{"formula": "Sr-Ni-Sn compound Sr2NiSn6", "sg": "P-3m1", "xc": "r²SCAN", "wavelength (dip in reflectance) [nm]": 400, "reflectance (dip in reflectance) [%]": 57}
{"formula": "copper rhodium selenide (CuRh2Se4)", "sg": "C2/m", "xc": "r²SCAN", "wavelength (dip in reflectance) [nm]": 700, "reflectance (dip in reflectance) [%]": 47}
{"formula": "W-Ni-Pt compound WNiPt", "sg": "Imm2", "xc": "r²SCAN", "wavelength (dip in reflectance) [nm]": 740, "reflectance (dip in reflectance) [%]": 57}
{"formula": "Sc3S4", "sg": "C2/m", "xc": "r²SCAN", "wavelength (dip in reflectance) [nm]": 720, "reflectance (dip in reflectance) [%]": 11}
{"formula": "neodymium diantimonide", "sg": "Cmce", "xc": "r²SCAN+rVV10", "wavelength (dip in reflectance) [nm]": 480, "reflectance (dip in reflectance) [%]": 40}
{"formula": "AuTa2S4", "sg": "Imm2", "xc": "r²SCAN", "wavelength (dip in reflectance) [nm]": 510, "reflectance (dip in reflectance) [%]": 25}
{"formula": "Ti-Pt-Zn compound TiPtZn2", "sg": "P2_1/m", "xc": "r²SCAN", "wavelength (dip in reflectance) [nm]": 390, "reflectance (dip in reflectance) [%]": 43}
{"formula": "Nb-Zn compound NbZn7", "sg": "Fm-3m", "xc": "r²SCAN", "wavelength (dip in reflectance) [nm]": 570, "reflectance (dip in reflectance) [%]": 44}
{"formula": "Ti-Ni-Al compound Ti2Ni3Al", "sg": "Cmmm", "xc": "r²SCAN", "wavelength (dip in reflectance) [nm]": 650, "reflectance (dip in reflectance) [%]": 39}
{"formula": "Mg-Hf-Ir compound Mg5HfIr6", "sg": "Cmmm", "xc": "r²SCAN", "wavelength (dip in reflectance) [nm]": 710, "reflectance (dip in reflectance) [%]": 48}
{"formula": "zirconium telluride (ZrTe4)", "sg": "P4/mcc", "xc": "r²SCAN+rVV10", "wavelength (dip in reflectance) [nm]": 660, "reflectance (dip in reflectance) [%]": 37}
{"formula": "Ba-Mg-In compound Ba3Mg2In4", "sg": "C2/m", "xc": "r²SCAN", "wavelength (dip in reflectance) [nm]": 500, "reflectance (dip in reflectance) [%]": 48}
{"formula": "Y4Mg3", "sg": "I4/mmm", "xc": "r²SCAN", "wavelength (dip in reflectance) [nm]": 630, "reflectance (dip in reflectance) [%]": 54}
{"formula": "Rh-Pd-Ga-Al compound RhPdGaAl", "sg": "P4mm", "xc": "r²SCAN", "wavelength (dip in reflectance) [nm]": 450, "reflectance (dip in reflectance) [%]": 35}
{"formula": "Hf-Ni-Ir compound Hf2Ni2Ir", "sg": "P4/mbm", "xc": "r²SCAN", "wavelength (dip in reflectance) [nm]": 440, "reflectance (dip in reflectance) [%]": 44}
{"formula": "Ca-Y-Ni compound CaYNi2", "sg": "Amm2", "xc": "r²SCAN", "wavelength (dip in reflectance) [nm]": 550, "reflectance (dip in reflectance) [%]": 51}
{"formula": "Sc-Pt-Ga compound ScPt2Ga", "sg": "P6_3/mmc", "xc": "r²SCAN", "wavelength (dip in reflectance) [nm]": 470, "reflectance (dip in reflectance) [%]": 42}
{"formula": "Ba-Ag-Au compound Ba4AgAu", "sg": "P4/mmm", "xc": "r²SCAN", "wavelength (dip in reflectance) [nm]": 450, "reflectance (dip in reflectance) [%]": 13}
{"formula": "Mg-Ni-Al compound Mg2Ni3Al", "sg": "P6_3/mmc", "xc": "r²SCAN", "wavelength (dip in reflectance) [nm]": 430, "reflectance (dip in reflectance) [%]": 43}
{"formula": "Pt2Al3", "sg": "P-3m1", "xc": "r²SCAN", "wavelength (dip in reflectance) [nm]": 620, "reflectance (dip in reflectance) [%]": 38}
{"formula": "La5Ag4Au", "sg": "P4/mmm", "xc": "r²SCAN", "wavelength (dip in reflectance) [nm]": 610, "reflectance (dip in reflectance) [%]": 51}
{"formula": "nickel disilicide", "sg": "Cmce", "xc": "r²SCAN", "wavelength (dip in reflectance) [nm]": 580, "reflectance (dip in reflectance) [%]": 47}
{"formula": "Ni4Ge3Te", "sg": "Pmm2", "xc": "r²SCAN", "wavelength (dip in reflectance) [nm]": 420, "reflectance (dip in reflectance) [%]": 40}
{"formula": "Sr-Co-Ga compound SrCo3Ga2", "sg": "P6/mmm", "xc": "r²SCAN", "wavelength (dip in reflectance) [nm]": 440, "reflectance (dip in reflectance) [%]": 38}
{"formula": "calcium gallium nitride (Ca3GaN)", "sg": "Pm-3m", "xc": "r²SCAN", "wavelength (dip in reflectance) [nm]": 460, "reflectance (dip in reflectance) [%]": 15}
{"formula": "La-Pd-Pt-Al compound LaPdPtAl", "sg": "R3m", "xc": "r²SCAN", "wavelength (dip in reflectance) [nm]": 520, "reflectance (dip in reflectance) [%]": 38}
{"formula": "V-Ru-Zn compound V2Ru3Zn", "sg": "P4/mmm", "xc": "r²SCAN", "wavelength (dip in reflectance) [nm]": 400, "reflectance (dip in reflectance) [%]": 62}
{"formula": "thallium silver manganese selenide (TlAg3MnSe4)", "sg": "P-43m", "xc": "r²SCAN+rVV10", "wavelength (dip in reflectance) [nm]": 540, "reflectance (dip in reflectance) [%]": 14}
{"formula": "Mg4Ag5Zn", "sg": "P4/mmm", "xc": "r²SCAN", "wavelength (dip in reflectance) [nm]": 650, "reflectance (dip in reflectance) [%]": 61}
{"formula": "scandium tungsten carbide (ScWC2)", "sg": "P6_3/mmc", "xc": "r²SCAN", "wavelength (dip in reflectance) [nm]": 530, "reflectance (dip in reflectance) [%]": 33}
{"formula": "SnTaS2", "sg": "P63/mmc", "xc": "r²SCAN", "wavelength (dip in reflectance) [nm]": 480, "reflectance (dip in reflectance) [%]": 32}
{"formula": "Tb-Cu-Al compound TbCu4Al8", "sg": "I4/mmm", "xc": "r²SCAN", "wavelength (dip in reflectance) [nm]": 660, "reflectance (dip in reflectance) [%]": 63}